{"formula": "Ce3TiSb5", "sg": "P63/mcm", "xc": "r2SCAN+rVV10", "unit cell volume [Å³]": 478.6, "number of atoms in the cell": 18}
{"formula": "wurtzite CdO", "xc": "GGA-PBEsol", "volume of the unit cell [Å³]": 64.19, "number of atoms in the cell": 4}